Crystal, Space group, Method, Result
beta-tungsten disilicide, -, PET-OMat-S+D3(BJ) (machine-learned potential), unit cell volume 118.8 Å³; number of formula units Z 3
IrRu5, P-62m, r²SCAN, unit cell volume (6 atoms) 81.61 Å³
ZnMg5O6, C2/m, SevenNet-0+D3(BJ) (machine-learned potential), unit cell volume (Z = 2) 225.8 Å³
PbGe3S2Se2, Imm2, GGA-PBE, unit cell volume 383.9 Å³; number of atoms in the cell 16
VGaO3, R3c, r2SCAN+U, unit cell volume (hexagonal axes) 299.4 Å³; number of formula units Z 6; volume per atom 9.980 Å³
zinc-blende BP, F-43m, PBE+D3, unit cell volume (8 atoms) 91.60 Å³
cubic strontium fluoride, -, LDA, unit cell volume (12 atoms) 181.7 Å³
Al6Zn2Ni, P-62m, HSE, unit cell volume (Z = 1) 137.9 Å³
SiPN3, Cc, r²SCAN, unit cell volume 448.8 Å³; number of formula units Z 8
FeB-type thorium monosilicide, -, GGA-PBE, unit cell volume (8 atoms) 194.2 Å³
Cd2Cu4Si2Te3S5, Pm, HSE, unit cell volume (16 atoms) 359.8 Å³
Ta4NbN5, P-6m2, r²SCAN, unit cell volume (10 atoms) 107.9 Å³; volume per atom 10.79 Å³
rhodium (Rh), Fm-3m, CHGNet 0.3.0 (machine-learned potential), unit cell volume (4 atoms) 56.93 Å³; volume per atom 14.23 Å³
CuNi, P-6m2, LDA, unit cell volume (Z = 1) 20.89 Å³
SnPdAgAu, P3m1, GGA-PBE, unit cell volume 87.32 Å³; number of formula units Z 1
Hf2Mg2C, R-3m, r²SCAN, "unit cell volume (hexagonal axes, Z = 3) 296.5 Å³"